Calculations on ordered In₀.₂₅Al₀.₇₅P₀.₅Sb₀.₂₅As₀.₂₅ (Cm) with hybrid DFT (HSE06) yield a formation energy per atom of -0.5 eV atom⁻¹.
With r2SCAN+rVV10, we obtain for KPrSeS (R3m) a dNN(Pr–S) of 2.89 Å, a dNN(Pr–Se) of 2.99 Å and a dNN(K–S) of 3.24 Å.
Calculations on Li8SnGeO8 (Amm2) with G0W0+BSE yield a binding energy of the first direct exciton of 1.052 eV, an energy of the first bright exciton of 5.040 eV, a strong-absorption edge at α = 10 × 10⁴ cm⁻¹ of 4.915 eV, a reflectivity at 589 nm of 7.847 % and a n at 589 nm of 1.778.
With r2SCAN+SOC, we obtain for holes in the valence band of Y₃Si₆N₁₁ (P4bm) a S (600 K, doping 1e+18 cm⁻³) of 660 μV/K, a S (600 K, doping 1e+19 cm⁻³) of 462 μV/K, a S (600 K, doping 1e+20 cm⁻³) of 266 μV/K and a S (600 K, doping 1e+21 cm⁻³) of 86 μV/K.